Simulation summary

1. C11H9Cl2N3O4 (P-1, #2): r2SCAN+rVV10 hole effective mass at 3 degrees from the crystallographic c direction 4.3 m_e, m* of holes at 9° from the a-axis 6.2 m_e
2. CsCa(NO2)3 (R3): r2SCAN hole effective mass mh* in the (001) plane 13 m_e, hole effective mass along [001] 4.5 m_e
3. NpIBrF (R3m, #160): r2SCAN+rVV10 hole effective mass mh* in the (001) plane 34 m_e, hole effective mass along [001] 39 m_e
4. C13H10N2O (P2_1, #4): r2SCAN+rVV10 m* of holes at 2° from the normal to (100) 2.1 m_e, b-axis hole mass mh,b 3.2 m_e, hole effective mass at 2 degrees from the crystallographic c direction 26 m_e
5. KCd4SbP2 (R-3m, #166): r2SCAN+rVV10 hole effective mass mh* in the (001) plane 0.30 m_e, hole effective mass along [001] 10 m_e
6. SrIrF6 (P-1): r2SCAN m* of holes at 10° from the normal to (100) 13 m_e, hole effective mass at 19° from the normal to the ab plane 37 m_e, effective hole mass along a direction 17 degrees from the crystallographic b axis 48 m_e
7. Sr3YIrO6 (R-3c, #167): r2SCAN hole effective mass mh* in the (001) plane 3.9 m_e, hole effective mass along [001] 6.3 m_e
8. C14H17N5 (P-1): r2SCAN+rVV10 hole effective mass along a direction 19° from [110] 7.3 m_e, hole effective mass along a direction 10° from [1−10] 15 m_e
9. Ba2InGaO5 (Cmc2_1, #36): r2SCAN hole effective mass along [001] 3.1 m_e, effective hole mass parallel to a 5.8 m_e, b-axis hole mass mh,b 16 m_e
10. Ag3Mo3O9(AsO4) (P-1, #2): r2SCAN hole effective mass along a direction 11° from [011] 7.9 m_e, hole effective mass along a direction 4° from [01−1] 25 m_e
11. Cs4AgAuSb2 (C2/m): r2SCAN+rVV10 b-axis hole mass mh,b 1.2 m_e, m* of holes at 15° from the normal to (100) 3.2 m_e, hole effective mass at 15 degrees from the crystallographic c direction 3.9 m_e
12. Cs2S2O3·H2O (C2/m): r2SCAN b-axis hole mass mh,b 16 m_e, m* of holes at 18° from the a-axis 25 m_e, hole effective mass at 18° from the normal to the ab plane 26 m_e